According to r2SCAN with HSE06 band edges, a magnesium-for-aluminum substitution (Mg$_{Al}$) in rhombohedral Al$_2$C$_3$N$_6$ [#167] (in equilibrium with the phases into which the crystal would decompose) (remark: further charges may be stable) has a formation energy (E$_F$ = E$_g$/2) of 0.47 eV.
At the HSE06 level, N on O's site in amorphous SnO2 (remark: this method missed its lab check; a learned potential made the glass; often inside a band) shows a standard deviation of the vertical 0 → -1 trap level above the valence band edge, taken over sites of 0.09 eV.
At the r2SCAN level, monoclinic SnAu$_2$Pd$_8$ [#12] shows an Im ε$_{inter}$ at ħω = 3 eV of 10 and an Im ε$_{inter}$ at ħω = 5 eV of 5.4.
According to r2SCAN+rVV10, AgCl(100) with a Bi$_2$O$_3$(10-1) overlayer has an ideal work of separation of 0.457 J m-2, a minimum interfacial distance of 2.21 Å and an interface dipole of -0.190 eV.